compound	space group	system	measured	method	remark	result
orthorhombic perovskite strontium hafnate	#62	-	a = 4.069 Å (perovskite, pseudocubic cell, on the paper's own axes)	DFT (PBEsol)	-	unit-cell edge length a 5.781 Å; unit-cell parameter b 8.127 Å; unit-cell edge length c 5.738 Å
P-4m2 InGaP2(112) [zincblende (110)] on P-4m2 Si3Ge(112) [diamond structure (110)]	-	-	-	r2SCAN+rVV10 with dielectric-dependent hybrid r2SCAN band edges	not checked against measurements	valence band lineup (InGaP$_{2}$ measured from Si$_{3}$Ge) -0.54 eV; conduction band lineup (InGaP$_{2}$ measured from Si$_{3}$Ge) 0.56 eV
Ti$_{2}$VAl	#123	-	-	r2SCAN meta-GGA	-	L* 79; CIELAB red-green coordinate a* 1; CIELAB b* -2; CIELAB chroma C* 2
Ba$_{6}$Rh$_{2}$P	#12	-	-	r2SCAN+rVV10	-	d$_{NN}$(Ba–Rh) 2.97 Å; d$_{NN}$(Ba–P) 3.28 Å
YbBe$_{2}$H$_{6}$	#2	-	-	r2SCAN meta-GGA	-	DOS(E$_{F}$) 0.049 per eV per atom
C10H18F6N4Si	P21/c	-	-	r2SCAN+rVV10	-	N 2p orbital occupancy per atom 3.1; centre of gravity of the occupied N 2p states with respect to the top of the valence band -5.63 eV; H 1s orbital occupancy per atom 0.7; centre of gravity of the occupied H 1s states with respect to the top of the valence band -5.51 eV; Si 3p orbital occupancy per atom 0.6; centre of gravity of the occupied Si 3p states with respect to the top of the valence band -5.07 eV
Nd$_{2}$Br$_{3}$	#12	-	-	r2SCAN+rVV10	-	average volume per atom 32.0 A^3/atom
SrCu2SiS4	I-42m	-	-	r2SCAN meta-GGA	-	minimum optical phonon frequency ω$_{min}$ at the Γ point (imaginary modes negative) 57.49 cm-1; average high-frequency dielectric constant 6.305; n$_{avg}$ (long-wavelength limit, mean over directions) 2.511
neodymium magnesium titanate	#14	-	-	r2SCAN meta-GGA	-	root mean square displacement (RMSD) of Ti along the crystallographic a axis at 298 K 0.062 Å; rms displacement u$_{rms}$ of Ti along [010] at T = 298 K 0.063 Å; rms vibrational amplitude of titanium in the c direction at 298 K 0.061 Å; root mean square displacement (RMSD) of O along the crystallographic a axis at 298 K 0.076 Å; rms displacement u$_{rms}$ of O along [010] at T = 298 K 0.077 Å; rms vibrational amplitude of oxygen in the c direction at 298 K 0.076 Å
Cu$_{3}$Ga$_{3}$SiSe$_{8}$	#81	silicon-site phosphorus	-	r2SCAN with HSE06 band edges	-	zero-phonon line for hole capture in charge state 0 1.14 eV; reorganization energy for hole capture by the q = 0 defect 0.42 eV; average vibrational quantum for hole capture by a center of charge 0 16 meV; S (Huang–Rhys, lower bound) for h⁺ capture at q = 0 26.3; classical energy barrier for hole capture by multiphonon emission at charge 0 0.30 eV; emission maximum assuming radiative hole capture by a center of charge 0 0.72 eV
Ca$_{3}$Sn$_{2}$GeF$_{18}$	#155	in the unit cell of Sr$_{3}$Sn$_{2}$GeF$_{18}$	-	HSE06 hybrid DFT	-	theoretical VBM–CBM gap 7.50 eV
Zr$_{5}$Fe$_{4}$Co	#123	-	-	r2SCAN meta-GGA	-	logarithmic derivative of the magnetic moment with respect to volume 2.51; hydrostatic bulk modulus 132 GPa
Ba$_{2}$ZnSbTe$_{5}$	#36	-	-	r2SCAN+rVV10	-	magnitude of e²qQ/h at the Sb site 57.3 MHz; highest Sb NQR frequency 17.2 MHz
Ti$_{2}$Zn$_{3}$Sn	#26	-	-	r2SCAN meta-GGA	-	magnetization M 0.00 Bohr magnetons per atom
BiAlS$_{2}$	#156	-	-	r2SCAN+rVV10	-	average volume per atom 21.3 A^3/atom
Na2WO2F4	C2/m	-	-	r2SCAN+D3(BJ)	-	E$_{f}$ -2.64 eV/atom